Ag5Zn8:Sn (3 Sn_Zn per 16 Zn sites) by DFT (r2SCAN) (remark: it fails the test of stability) -> volume change relative to the constituent elements -0.792 %, formation energy 0.0372 eV/atom, ΔE vs. competing phases 0.067 eV/atom
PtZr6Cl15 (space group Im-3m) by r2SCAN+rVV10 -> convex hull distance ΔE_hull 6 meV per atom, atomisation energy per atom 4.83 eV atom⁻¹, density of states at the Fermi level 0.45 per eV per atom, unrenormalized Sommerfeld coefficient γ0 23.5 mJ/(mol K²), theoretical density 3.85 g/cm^3, ΔEf with SOC -2.030 eV atom⁻¹
Ta14WMo (space group P4/mmm) by DFT (r2SCAN) -> convex hull distance ΔE_hull 24 meV per atom, atomisation energy per atom 7.84 eV atom⁻¹, density of states at the Fermi level 1.13 per eV per atom, unrenormalized Sommerfeld coefficient γ0 42.4 mJ/(mol K²), theoretical density 16.49 g/cm^3, ΔEf with SOC -0.029 eV atom⁻¹
V5Rh4Pt (space group P4/mmm) by DFT (r2SCAN) -> convex hull distance ΔE_hull 43 meV per atom, atomisation energy per atom 5.53 eV atom⁻¹, density of states at the Fermi level 0.90 per eV per atom, unrenormalized Sommerfeld coefficient γ0 21.3 mJ/(mol K²), theoretical density 10.53 g/cm^3, ΔEf with SOC -0.444 eV atom⁻¹
SrAg2Se2 (space group P-3m1) by PET-OMAD-S (machine-learned potential) -> S at 298.15 K 231.40 J/(mol K)
Mg3SnTe4 (space group P2/c) by r2SCAN+rVV10 -> isochoric heat capacity CV at T = 50 K 95.2 J/(mol K), isochoric heat capacity CV at T = 100 K 156.0 J/(mol K), isochoric heat capacity CV at T = 200 K 186.4 J/(mol K), isochoric heat capacity CV at T = 298 K 193.6 J/(mol K), isochoric heat capacity CV at T = 600 K 197.6 J/(mol K), isochoric heat capacity CV at T = 1000 K 199.2 J/(mol K)
CuSn with Pb on 5 of 10 Sn sites by DFT (r2SCAN) (remark: it fails the test of stability) -> volume change relative to the constituent elements -3.62 %, formation energy 0.0503 eV/atom, ΔE vs. competing phases 0.077 eV/atom
Fe2CoNi9 (space group P4/mmm) by DFT (r2SCAN) -> convex hull distance ΔE_hull 11 meV per atom, atomisation energy per atom 4.74 eV atom⁻¹, density of states at the Fermi level 0.68 per eV per atom, unrenormalized Sommerfeld coefficient γ0 19.2 mJ/(mol K²), theoretical density 8.97 g/cm^3